First-principles data

- RbKZn2BiAs in P3m1: HSE06 calculated band gap 0.0 eV
- Sr2InSe4 (strontium indium selenide) in P-1: HSE06 calculated band gap 1.8 eV
- BiAs2ScSe2Te4 in Pm: B3LYP calculated band gap 1.1 eV
- zinc-blende CdS in F-43m, +1% uniaxial strain along [001]: r²SCAN50 calculated band gap 4.6 eV [observed: unstrained CdS (cubic, F-43m): band gap 2.5 eV (298 K)]